Calculated properties

Tl4O3 (thallium oxide) [P2_1/m], free holes; r²SCAN with spin–orbit coupling (remark: The undoped crystal's own electrons and holes change the coefficient by 10 μV/K or more up to 10¹⁸ per cm³ at 900 K, and the second set's often at heavier doping and lower temperature too. Those values hang on the gap, and on giving electrons and holes the same relaxation time. r2SCAN usually makes a gap too narrow. HSE06 gives these bands a gap of 1.19 eV); absolute Seebeck coefficient S(T = 900 K) at doping level N = 1e+18 cm⁻³: 201 μV K⁻¹; absolute Seebeck coefficient S(T = 900 K) at doping level N = 1e+19 cm⁻³: 498 μV K⁻¹; absolute Seebeck coefficient S(T = 900 K) at doping level N = 1e+20 cm⁻³: 315 μV K⁻¹; absolute Seebeck coefficient S(T = 900 K) at doping level N = 1e+21 cm⁻³: 146 μV K⁻¹
half-Heusler BiNiY, free holes; HSE06 with spin–orbit coupling; absolute Seebeck coefficient S(T = 900 K) at doping level N = 1e+18 cm⁻³: -14 μV K⁻¹; absolute Seebeck coefficient S(T = 900 K) at doping level N = 1e+19 cm⁻³: 12 μV K⁻¹; absolute Seebeck coefficient S(T = 900 K) at doping level N = 1e+20 cm⁻³: 125 μV K⁻¹
Ca2Sb2S5 [P2_1/c], free carriers (electrons); r²SCAN with spin–orbit coupling; absolute Seebeck coefficient S(T = 900 K) at doping level N = 1e+18 cm⁻³: -632 μV K⁻¹; absolute Seebeck coefficient S(T = 900 K) at doping level N = 1e+19 cm⁻³: -433 μV K⁻¹; absolute Seebeck coefficient S(T = 900 K) at doping level N = 1e+20 cm⁻³: -233 μV K⁻¹; absolute Seebeck coefficient S(T = 900 K) at doping level N = 1e+21 cm⁻³: -58 μV K⁻¹
Ba3Bi2Te2S4 [R-3m], electrons; HSE06 with spin–orbit coupling; absolute Seebeck coefficient S(T = 900 K) at doping level N = 1e+18 cm⁻³: -174 μV K⁻¹; absolute Seebeck coefficient S(T = 900 K) at doping level N = 1e+19 cm⁻³: -200 μV K⁻¹; absolute Seebeck coefficient S(T = 900 K) at doping level N = 1e+20 cm⁻³: -92 μV K⁻¹
BiGa2OF7 [Imm2], holes; r²SCAN with spin–orbit coupling; absolute Seebeck coefficient S(T = 900 K) at doping level N = 1e+18 cm⁻³: 811 μV K⁻¹; absolute Seebeck coefficient S(T = 900 K) at doping level N = 1e+19 cm⁻³: 613 μV K⁻¹; absolute Seebeck coefficient S(T = 900 K) at doping level N = 1e+20 cm⁻³: 414 μV K⁻¹; absolute Seebeck coefficient S(T = 900 K) at doping level N = 1e+21 cm⁻³: 211 μV K⁻¹
AgZn2GaO4 (silver zinc gallium oxide) [I-42m], free holes; r²SCAN with spin–orbit coupling (remark: The undoped crystal's own electrons and holes change the coefficient by 10 μV/K or more up to 10¹⁹ per cm³ at 600 K and up to 10²⁰ at 900 K, and the second set's often at heavier doping and lower temperature too. Those values, of which some even have their sign reversed, hang on the gap, and on giving electrons and holes the same relaxation time. r2SCAN usually makes a gap too narrow. HSE06 gives these bands a gap of 1.60 eV); absolute Seebeck coefficient S(T = 900 K) at doping level N = 1e+18 cm⁻³: -202 μV K⁻¹; absolute Seebeck coefficient S(T = 900 K) at doping level N = 1e+19 cm⁻³: -190 μV K⁻¹; absolute Seebeck coefficient S(T = 900 K) at doping level N = 1e+20 cm⁻³: 246 μV K⁻¹; absolute Seebeck coefficient S(T = 900 K) at doping level N = 1e+21 cm⁻³: 257 μV K⁻¹
Nd4O4Se3 [Amm2], free carriers (electrons); HSE06; absolute Seebeck coefficient S(T = 900 K) at doping level N = 1e+18 cm⁻³: -633 μV K⁻¹; absolute Seebeck coefficient S(T = 900 K) at doping level N = 1e+19 cm⁻³: -436 μV K⁻¹; absolute Seebeck coefficient S(T = 900 K) at doping level N = 1e+20 cm⁻³: -246 μV K⁻¹; absolute Seebeck coefficient S(T = 900 K) at doping level N = 1e+21 cm⁻³: -86 μV K⁻¹